We ran r2SCAN shifted to the HSE06 gap on F10 Rb1 Y3 (#186) and found that its photon energy at which the direct absorption coefficient reaches 1 μm⁻¹ is 9.72 eV, its calculated onset–gap separation (E$_{onset}$ − E$_{gap}$) is 0.23 eV, its photon energy at which the direct absorption coefficient reaches 10 μm⁻¹ is 10.09 eV, its linear absorption coefficient (direct transitions, 589 nm) is 0.00 per μm and its η$_{max}$ of an ideal 0.5 μm thick solar cell (direct transitions only) is 0.0 %.

We ran r2SCAN shifted to the HSE06 gap on Ba2 O6 Rb1 Re1 (#14) and found that its photon energy at which the direct absorption coefficient reaches 1 μm⁻¹ is 3.80 eV, its calculated onset–gap separation (E$_{onset}$ − E$_{gap}$) is 0.33 eV, its photon energy at which the direct absorption coefficient reaches 10 μm⁻¹ is 4.13 eV, its linear absorption coefficient (direct transitions, 589 nm) is 0.00 per μm and its η$_{max}$ of an ideal 0.5 μm thick solar cell (direct transitions only) is 0.3 %.